At the HSEsol level, Hf6WSi in Pm-3, no. 200 shows a volume of the conventional unit cell (Z = 1) of 157.0 Å³.

At the HSE06+D3 level, NiO2 in R-3m, no. 166 shows a unit cell volume (hexagonal axes) of 90.64 Å³ and a number of formula units Z of 3.

According to r²SCAN+rVV10, LaPtSb in P63/mmc, no. 194 has a volume of the unit cell of 151.0 Å³ and a number of atoms in the cell of 6.

At the r2SCAN level, TlBiTe2 in R-3m, no. 166 shows a unit cell volume (hexagonal axes) of 428.2 Å³ and a number of atoms in the cell of 12.